Computed values

Fe3GaGe2 (space group #191) was studied in DFT (PBE), where its total magnetic moment per formula unit equals 0.00 μB. Within DFT (PBEsol), MgTa3Fe8 (space group #160) (remark: another spin order may be lower) is found to have a total magnetic moment per formula unit of 11.32 μB. LiSi3N4 (space group #60) was studied in r2SCAN meta-GGA, where its total magnetic moment per formula unit equals 0.00 μB. BaGa2O4 (space group #173) was studied in HSE06 hybrid DFT, where its total magnetic moment per formula unit equals 0.00 μB. Zr3Os4Al (space group R-3m) was studied in r2SCAN meta-GGA, where its total magnetic moment per formula unit equals 0.00 μB. Within r2SCAN meta-GGA, Mg2MnIr5B2 (space group #127) is found to have a total magnetic moment per formula unit of 0.00 μB. UN (space group #166) was studied in r2SCAN meta-GGA, where its total magnetic moment per formula unit equals 0.00 μB. Within r2SCAN+U, Cr4WO12 (space group #15) is found to have a total magnetic moment per formula unit of 0.00 μB. Within OFR2, chalcopyrite CuFeS2 (remark: in its own antiferromagnetic order) is found to have a total magnetic moment per formula unit of 0.00 μB. Sr2H2IBr (space group #99) was studied in r2SCAN meta-GGA, where its total magnetic moment per formula unit equals 0.00 μB. CsEr2Cu3S5 (space group Cmcm) was studied in HSEsol (remark: 4f moments left out), where its total magnetic moment per formula unit equals 0.00 μB. Within DFT (PBEsol), MnCoGa (space group #107) is found to have a total magnetic moment per formula unit of 4.21 μB. Within PBEsol+SOC, Hf2ZrTa3Mn6 (space group #65) (remark: another spin order may be lower) is found to have a total magnetic moment per formula unit of 1.29 μB. LiGdAg2 (space group #123) was studied in WC (remark: another spin order may be lower), where its total magnetic moment per formula unit equals 7.37 μB. Tl3PrS3 (space group #11) was studied in HSE06 hybrid DFT (remark: 4f moments left out), where its total magnetic moment per formula unit equals 0.00 μB. Ag3CuF6 (space group #14) was studied in r2SCAN+U, where its total magnetic moment per formula unit equals 0.00 μB.